Formula  Symmetry  Method  Result
YPdSn  P-62m, hexagonal  r2SCAN meta-GGA  unit cell volume (9 atoms) 195.4 Å³; volume per atom 21.72 Å³
BaIn5  P6/mmm  PET-OMat-S (machine-learned potential)  unit cell volume (Z = 1) 185.5 Å³; volume per atom 30.92 Å³
GaB3Sb2P2  Cmm2  DFT-LDA  unit cell volume 260.4 Å³; number of atoms in the cell 16
Na2TiCrS4  P2/m  HSE06 hybrid DFT  unit cell volume 147.5 Å³; number of formula units Z 1; volume per atom 18.44 Å³
Ni2CuAgSn2  Amm2, orthorhombic  r2SCAN meta-GGA  unit cell volume (Z = 2) 207.7 Å³; volume per atom 17.31 Å³
Mg3SSe2  Immm  PET-OMAD-S (machine-learned potential)  unit cell volume 231.0 Å³; number of atoms in the cell 12
YGaN2  P3m1, trigonal  DFT-LDA  unit cell volume 57.20 Å³; number of atoms in the cell 4; volume per atom 14.30 Å³
lead selenide  Cmcm, orthorhombic  rev-vdW-DF2  unit cell volume 229.6 Å³; number of atoms in the cell 8
BaFeAs2  P2_1/m, monoclinic  r2SCAN meta-GGA  unit cell volume (Z = 2) 196.6 Å³; volume per atom 24.58 Å³
In3GaAsSb3  R3m, rhombohedral  r2SCAN meta-GGA  unit cell volume (hexagonal axes, 24 atoms) 766.4 Å³; volume per atom 31.93 Å³
TiTa3N6  C2, monoclinic  r2SCAN meta-GGA  unit cell volume 235.8 Å³; number of formula units Z 2
Ca3Al2Ge2  Immm, orthorhombic  r2SCAN meta-GGA  unit cell volume 347.3 Å³; number of formula units Z 2; volume per atom 24.81 Å³
Tl2SCl4Br2  I4/mmm  r2SCAN meta-GGA  unit cell volume 494.1 Å³; number of atoms in the cell 18; volume per atom 27.45 Å³
TiNbO4  Cmmm, orthorhombic  PET-OMat-S (machine-learned potential)  unit cell volume (12 atoms) 138.0 Å³; volume per atom 11.50 Å³
TiNb2N3  I4/mmm, tetragonal  PET-MAD-S 1.6 (machine-learned potential)  unit cell volume (12 atoms) 124.6 Å³; volume per atom 10.39 Å³
CrB-type HfPt  -  r2SCAN meta-GGA  unit cell volume (8 atoms) 148.5 Å³
Ag2InAsSe4  Aem2, orthorhombic  PET-MAD-S 1.6 (machine-learned potential)  unit cell volume (Z = 4) 883.5 Å³
B1 sodium chloride  -  PET-MAD-S 1.6 (machine-learned potential)  unit cell volume 175.8 Å³; number of formula units Z 4
indium disilicate  C2/m, monoclinic  HSE06 hybrid DFT  unit cell volume (22 atoms) 263.6 Å³; volume per atom 11.98 Å³
CsCuZrS3  Cmcm, orthorhombic  SCAN  unit cell volume 575.3 Å³; number of formula units Z 4
spinel MgIn2O4  Fd-3m  DFT (PBEsol)  unit cell volume 717.7 Å³; number of atoms in the cell 56
TaNbN2  P3m1, trigonal  SevenNet-0 (machine-learned potential)  unit cell volume 53.33 Å³; number of formula units Z 1
Zr2N  P-3m1, trigonal  HSE12s  unit cell volume 48.74 Å³; number of formula units Z 1
MgCdSe2  Pna2_1, orthorhombic  r2SCAN meta-GGA  unit cell volume 440.5 Å³; number of atoms in the cell 16
macedonite (lead titanate)  -  r²SCAN+rVV10  unit cell volume (Z = 1) 63.20 Å³
GeBiSbS4  I-4m2, tetragonal  DFT (PBEsol)  unit cell volume (14 atoms) 323.5 Å³
BaFe2SnO6  P4/mmm, tetragonal  PET-OMat-S (machine-learned potential)  unit cell volume 123.3 Å³; number of atoms in the cell 10
Ba2EuS7  C2, monoclinic  r2SCAN meta-GGA  unit cell volume 522.6 Å³; number of atoms in the cell 20
bcc tantalum  -  DFT (PBE)  unit cell volume (2 atoms) 36.54 Å³
tetragonal magnesium fluoride  -  DFT (PBEsol)  unit cell volume (Z = 2) 65.90 Å³; volume per atom 10.98 Å³
La5YAl6  Immm, orthorhombic  r2SCAN meta-GGA  unit cell volume 645.6 Å³; number of atoms in the cell 24
AuGaSe2O8  C2/m  DFT (PBEsol)  unit cell volume 366.7 Å³; number of formula units Z 2